Calculated properties

rVV10 gives monoclinic C7H4Cl2O in P2_1 a cell volume of 339.7 Å³ and a number of atoms in the cell of 28.
SCAN gives SrNiGa3 in I4mm a unit cell volume of 189.6 Å³ and a number of atoms in the cell of 10.
PET-OMat-S (machine-learned potential) predicts that trigonal VNbC in P3m1 has a unit cell volume of 37.88 Å³ and a number of atoms in the cell of 3.
r2SCAN+rVV10 predicts that orthorhombic Ni2RhLa2 in Immm has a conventional cell volume of 192.3 Å³ and a number of formula units Z of 2.
r2SCAN+rVV10 predicts that Pd3S in Cmcm has a unit cell volume of 247.4 Å³ and a number of atoms in the cell of 16.
r2SCAN meta-GGA gives UCr2Si2C in P4/mmm a cell volume of 81.60 Å³ and a number of atoms in the cell of 6.
r2SCAN meta-GGA gives BiInF4 in C2/c a unit cell volume (Z = 4) of 467.7 Å³.
HSE06 hybrid DFT gives trigonal Zn3Cd3S2Te4 in P3m1 a cell volume (Z = 1) of 346.2 Å³.